compound; symmetry; theory; result
orthorhombic AlLa₃O₆; Cmc2₁; r2SCAN meta-GGA; "conventional cell volume (40 atoms) 622.0 Å³; volume per atom 15.55 Å³"
L11 PtCu; R-3m; PET-OMat-S (machine-learned potential); "cell volume (hexagonal axes, Z = 3) 83.52 Å³; volume per atom 13.92 Å³"
rhombohedral In₄Cu₂Ni; R-3m; r2SCAN meta-GGA; "unit cell volume (hexagonal axes) 403.7 Å³; number of atoms in the cell 21"
monoclinic BiMg₃ClI₂; Pm; B1WC; "unit cell volume 253.4 Å³; number of atoms in the cell 7; volume per atom 36.20 Å³"
tetragonal Ir₆Sr₂KSi₂As₄; I4/mmm; r2SCAN meta-GGA; "volume of the unit cell 599.4 Å³; number of atoms in the cell 30"
ilmenite SnMgO₃; -; WC; "unit cell volume (hexagonal axes, 30 atoms) 349.2 Å³; volume per atom 11.64 Å³"
tetragonal Co₆WTa; P4/mmm; DFT (PBE); "unit-cell volume 94.36 Å³; number of atoms in the cell 8"
monoclinic Zn₃MgSe₄; C2/m; r2SCAN meta-GGA; cell volume V (16 atoms) 310.9 Å³
orthorhombic ZnPdTi₆; Pmna; r2SCAN+rVV10; unit cell volume (Z = 2) 254.2 Å³
monoclinic NbAuSe₄; C2/m; r2SCAN+rVV10; "volume of the conventional unit cell 1128 Å³; number of atoms in the cell 48"
tetragonal RbCsGeBr₂Cl₂; I4mm; DFT (PBEsol); "unit cell volume (14 atoms) 488.3 Å³; volume per atom 34.88 Å³"
hexagonal Ba₃NaO; P6₃/mmc; r2SCAN meta-GGA; unit cell volume (10 atoms) 418.2 Å³
tetragonal Au₄Pd₂Ba; I4/mmm; r2SCAN meta-GGA; "volume of the conventional unit cell 280.2 Å³; number of formula units Z 2"
AgCuZnAl; P4mm; DFT (PBEsol); "volume of the conventional unit cell 56.00 Å³; number of atoms in the cell 4"
tetragonal CdPb₃Se₄; P4/mmm; GFN1-xTB (tight binding); "unit-cell volume 206.7 Å³; number of formula units Z 1"
LaYSbBi; Cm; PET-OMAD-S (machine-learned potential); "volume of the conventional unit cell (8 atoms) 257.2 Å³; volume per atom 32.16 Å³"
beta1-Mg₃Nd; -; r2SCAN meta-GGA; unit cell volume (Z = 4) 405.8 Å³
tetragonal AgZrMg₂; I4/mmm; DFT (PBEsol); volume of the conventional unit cell (Z = 4) 318.2 Å³
rhombohedral NbRbO₃; R3m; DFT (PBEsol); "cell volume (hexagonal axes) 201.2 Å³; number of atoms in the cell 15"
tetragonal Al₈Cu₄Np; I4/mmm; PET-OMat-S (machine-learned potential); "unit cell volume 396.6 Å³; number of atoms in the cell 26; volume per atom 15.25 Å³"
alpha-Ti; P6₃/mmc; r2SCAN meta-GGA; "conventional cell volume (2 atoms) 34.62 Å³; volume per atom 17.31 Å³"
orthorhombic SiP; -; vdW-DF3-opt2; "cell volume V 976.3 Å³; number of atoms in the cell 48; volume per atom 20.34 Å³"
antifluorite Ag2Te; Fm-3m; r2SCAN meta-GGA; "cell volume (12 atoms) 300.0 Å³; volume per atom 25.00 Å³"
hexagonal SnNbS₄; P-6m2; DFT-LDA; "conventional cell volume 116.2 Å³; number of formula units Z 1"